r2SCAN run on triclinic CaGe2O5 finished: theoretical VBM–CBM gap = 3.36 eV
r2SCAN run on CaLaCuS3 in Pnma, #62 finished: theoretical VBM–CBM gap = 1.82 eV
HSE06 run on FeAsO4 in P-1 finished: theoretical VBM–CBM gap = 4.22 eV
HSE06 run on C11H11N3O2 in P-1, #2 finished: theoretical VBM–CBM gap = 1.84 eV